DFT results

Calculations on the (10-11) surface of Mn2AlC in P63/mmc (ending in Mn over C) with r²SCAN yield a work function Φ of 4.25 eV.

Calculations on the (001) surface of MAB phase Mn2AlB2 in Cmmm (ending in 2 Mn over AlB2) with r²SCAN yield a work function Φ of 3.83 eV.

Calculations on a (100)-oriented monoclinic Nb2Rh5Pt5 surface in C2/m (10.4 Å thick) with GGA-PBEsol yield a work function Φ of 4.69 eV.

Calculations on a (001)-oriented orthorhombic TaCoP surface in Pnma (Co-terminated, with P beneath) with r²SCAN yield a work function Φ of 4.25 eV.